DFT results

According to LAK, Ba2ZnGa (P4/mmm) has a cell volume V (4 atoms) of 145.6 Å³.
At the PBEsol level, rock salt CdS (Fm$\bar{3}$m, no. 225) shows a cell volume V of 158.0 Å³ and a number of atoms in the cell of 8.
At the MS-PBEl level, AsMgZr$_{3}$ (Pm$\bar{3}$m, no. 221) shows a cell volume V (Z = 1) of 127.0 Å³ and a volume per atom of 25.41 Å³.
According to r2SCAN, Ca$_{4}$CdMgSb$_{4}$ (Cm, no. 8) has a cell volume V of 601.6 Å³, a number of atoms in the cell of 20 and a volume per atom of 30.08 Å³.